First-principles data

orthorhombic SrLaCuSe3 [Pnma], face: (1 0 1) by a search for surface states (r2SCAN) => calculated part of the gap that surface states fill 0.85 eV, calculated reach of filled surface states into the gap 0.85 eV, calculated reach of empty surface states into the gap 0.00 eV